According to r²SCAN, magnesium boron nitride (Mg3BN3) (space group P63/m) has a heat capacity C_v at 50 K of 4.2 J/(mol K), a heat capacity C_v at 100 K of 28.7 J/(mol K), a heat capacity C_v at 200 K of 81.2 J/(mol K), a heat capacity C_v at 298 K of 113.4 J/(mol K), a heat capacity C_v at 600 K of 153.3 J/(mol K) and a heat capacity C_v at 1000 K of 165.9 J/(mol K).

At the r²SCAN+rVV10 level, RbAuBr3 (space group C2/m) shows a heat capacity C_v at 50 K of 79.5 J/(mol K), a heat capacity C_v at 100 K of 105.5 J/(mol K), a heat capacity C_v at 200 K of 119.0 J/(mol K), a heat capacity C_v at 298 K of 122.0 J/(mol K), a heat capacity C_v at 600 K of 124.0 J/(mol K) and a heat capacity C_v at 1000 K of 124.5 J/(mol K).

According to r²SCAN, La2MnZnAs2O2 (space group P-4m2) has a heat capacity C_v at 50 K of 52.8 J/(mol K), a heat capacity C_v at 100 K of 113.6 J/(mol K), a heat capacity C_v at 200 K of 164.0 J/(mol K), a heat capacity C_v at 298 K of 181.6 J/(mol K), a heat capacity C_v at 600 K of 194.4 J/(mol K) and a heat capacity C_v at 1000 K of 197.6 J/(mol K).

According to r²SCAN+U, brownmillerite-type Ca2MnFeO5 has a heat capacity C_v at 50 K of 21.6 J/(mol K), a heat capacity C_v at 100 K of 72.9 J/(mol K), a heat capacity C_v at 200 K of 144.0 J/(mol K), a heat capacity C_v at 298 K of 178.2 J/(mol K), a heat capacity C_v at 600 K of 210.6 J/(mol K) and a heat capacity C_v at 1000 K of 219.6 J/(mol K).

According to r²SCAN+U, NiTi4(PO4)6 (space group R-3) has a heat capacity C_v at 50 K of 70 J/(mol K), a heat capacity C_v at 100 K of 206 J/(mol K), a heat capacity C_v at 200 K of 424 J/(mol K), a heat capacity C_v at 298 K of 560 J/(mol K), a heat capacity C_v at 600 K of 749 J/(mol K) and a heat capacity C_v at 1000 K of 822 J/(mol K).

At the r²SCAN level, π-erbium orthoborate (ErBO3) shows a heat capacity C_v at 50 K of 11.0 J/(mol K), a heat capacity C_v at 100 K of 29.5 J/(mol K), a heat capacity C_v at 200 K of 58.0 J/(mol K), a heat capacity C_v at 298 K of 78.0 J/(mol K), a heat capacity C_v at 600 K of 107.0 J/(mol K) and a heat capacity C_v at 1000 K of 117.5 J/(mol K).

At the r²SCAN level, trititanium aluminide (Ti3Al) (space group P63/mmc) shows a heat capacity C_v at 50 K of 10.8 J/(mol K), a heat capacity C_v at 100 K of 44.4 J/(mol K), a heat capacity C_v at 200 K of 78.8 J/(mol K), a heat capacity C_v at 298 K of 89.6 J/(mol K), a heat capacity C_v at 600 K of 97.2 J/(mol K) and a heat capacity C_v at 1000 K of 98.8 J/(mol K).

At the r²SCAN level, barium diselenite (BaSe2O5) (space group P21/c) shows a heat capacity C_v at 50 K of 48.0 J/(mol K), a heat capacity C_v at 100 K of 89.6 J/(mol K), a heat capacity C_v at 200 K of 133.6 J/(mol K), a heat capacity C_v at 298 K of 157.6 J/(mol K), a heat capacity C_v at 600 K of 184.8 J/(mol K) and a heat capacity C_v at 1000 K of 193.6 J/(mol K).